Calculated properties

r2SCAN+rVV10 run on GdNHBr (#186) finished: separation of the two highest valence bands in the VBM spin channel = 0.00 eV
r2SCAN meta-GGA run on VS (vanadium sulfide) (#194) finished: separation of the two highest valence bands in the VBM spin channel = 0.00 eV
r2SCAN meta-GGA run on SrLaCuGaO₅ (#9) finished: separation of the two highest valence bands in the VBM spin channel = 0.68 eV
r2SCAN+rVV10 run on Rb₂ReBr₅Cl (#107) finished: separation of the two highest valence bands in the VBM spin channel = 0.18 eV